formula  symmetry  theory  computed smallest direct band-gap energy E_g,dir [eV]  computed band gap including spin-orbit coupling [eV]
monoclinic Mo2ZnO7  P21  HSE06  4.91  4.81